DFT results

r2SCAN meta-GGA run on BaIrAl2 [R3m] finished: average Bader charge of Ba = 1.19 e, average Bader charge of Ir = -4.16 e, average Bader charge of Al = 1.48 e
r²SCAN+rVV10 run on In2PoSe2 [I41md] finished: formation energy from the elements = -0.54 eV per atom
r2SCAN meta-GGA run on Cu2AsSeS2 [Cmc21] finished: As quadrupolar coupling magnitude = 100 MHz, position of the highest-frequency peak in the arsenic NQR spectrum = 50.7 MHz, electric field gradient (EFG) V_zz at selenium nuclei = 30.9 ×10²¹ V/m², electric field gradient asymmetry η at the selenium nucleus = 0.21, electric field gradient (EFG) V_zz at sulfur nuclei = 12.4 ×10²¹ V/m², electric field gradient asymmetry η at the sulfur nucleus = 0.20
r2SCAN meta-GGA run on SmAuAl [Pnma] finished: Im ε_inter at ħω = 0.5 eV = 50, Im ε_inter at ħω = 0.75 eV = 35, Im ε_inter at ħω = 1 eV = 40, Im ε_inter at ħω = 1.25 eV = 29, Im ε_inter at ħω = 1.5 eV = 23, Im ε_inter at ħω = 2 eV = 16
HSE06 hybrid DFT run on Cs4SrCa3Br12 [Im-3m] finished: calculated VBM–CBM gap = 5.62 eV
r²SCAN+rVV10 run on C9H6N2O3 [P21/c] finished: occupation n_2p per N atom = 2.0, occupied N 2p band center relative to the valence band maximum = -7.69 eV
r2SCAN meta-GGA run on Ca2CuSn6 [Amm2] finished: elastic stiffness C11 = 84.3 GPa, elastic stiffness C12 = 31.8 GPa, elastic stiffness C13 = 22.5 GPa, elastic stiffness C22 = 98.9 GPa, elastic stiffness C23 = 28.2 GPa, elastic stiffness C33 = 85.9 GPa
r2SCAN meta-GGA run on Mg3PdGa [Pmmn] finished: ω_p = 6.06 eV, Fermi-surface rms average of v_F = 9.00 ×10⁵ m/s, ρ_0 × λ = 12.7 ×10⁻¹⁶ Ω m², ω_p,min = 5.72 eV, largest principal plasma frequency = 6.52 eV, ρλ along the most favorable axis = 11.1 ×10⁻¹⁶ Ω m²